Task: estimate the PBEsol+DMFT result for Cu6BiSbSe8 (Amm2) (+3.6% biaxial strain in the (001) plane) (remark: doubtful: differences from other cells or methods may come from unequal k-meshes, smearings or other settings).
Answer: electronic heat capacity coefficient γ 21.50 mJ/(mol K²)

Task: estimate the r²SCAN result for Ba2PtGa5 (Cmcm).
Answer: energy above hull 78 meV/atom, cohesive energy 3.58 eV/atom, states at Fermi level 0.27 per eV per atom, unenhanced Sommerfeld coefficient 5.12 mJ/(mol K²), density 7.11 g/cm³ and formation energy with spin-orbit coupling -0.575 eV/atom

Q: What does r²SCAN give for RbFeRuAs2 (rubidium iron ruthenium arsenide) (I-4m2)?
A: The energy above hull is 41 meV/atom, the cohesive energy is 3.89 eV/atom, the states at Fermi level is 0.40 per eV per atom, the unenhanced Sommerfeld coefficient is 4.75 mJ/(mol K²) and the density is 5.91 g/cm³.

Task: estimate the r2SCAN+rVV10 result for amorphous Zn80Al20 oxide (remark: a learned potential made the glass).
Answer: vibrational entropy at 300 K 2.59 k_B per atom and zero-point energy 65.2 meV/atom

Q: What does GGA-PBEsol give for ZrSi2O6 (P-31m)?
A: The heat capacity at constant pressure at 300 K is 144.81 J/(mol K), the entropy at 298.15 K is 108.18 J/(mol K), the long-wavelength refractive index (mean over directions) is 2.053 and the birefringence (extraordinary less ordinary index) is 0.067.

Task: estimate the PBEsol+DMFT result for CaCo2N2 (calcium cobalt nitride) (I4/mcm).
Answer: electronic heat capacity coefficient γ 3.060 mJ/(mol K²)

Q: What does r²SCAN give for La3Ni2Zn2Si4 (lanthanum nickel zinc silicide) (Immm)?
A: The energy above hull is 21 meV/atom, the cohesive energy is 4.61 eV/atom, the states at Fermi level is 0.57 per eV per atom, the unenhanced Sommerfeld coefficient is 14.9 mJ/(mol K²) and the density is 6.03 g/cm³.

Task: estimate the r2SCAN+rVV10, quasi-harmonic to first order, at constant pressure, with the electrons' part, if any result for Ta2Co2GaSb (tantalum cobalt gallium antimonide) (I-42d).
Answer: heat capacity at constant pressure at 300 K by r2SCAN 139.2 J/(mol K)

Task: estimate the r²SCAN result for the Sc-Zn compound ScZn3 (Cmcm).
Answer: energy above hull 28 meV/atom, cohesive energy 2.44 eV/atom, states at Fermi level 0.41 per eV per atom, unenhanced Sommerfeld coefficient 3.88 mJ/(mol K²) and density 6.20 g/cm³

Q: What does PBEsol+DMFT give for the Y-Ru-Ni compound Y2RuNi (P4/mmm)?
A: The electronic heat capacity coefficient γ is 5.236 mJ/(mol K²).

Q: What does r2SCAN+rVV10 give for an amorphous solid of 5.0% Li2O, 95.0% GeO2 by moles (remark: a learned potential made the glass; the cells have voids)?
A: The vibrational entropy at 300 K is 2.32 k_B per atom and the zero-point energy is 78.5 meV/atom.

Task: estimate the r²SCAN result for M'-LuTaO4 (P2/c).
Answer: isochoric heat capacity (50 K) 21.0 J/(mol K), isochoric heat capacity (100 K) 50.4 J/(mol K), isochoric heat capacity (200 K) 90.6 J/(mol K), isochoric heat capacity (298 K) 113.4 J/(mol K), isochoric heat capacity (600 K) 138.0 J/(mol K) and isochoric heat capacity (1000 K) 145.2 J/(mol K)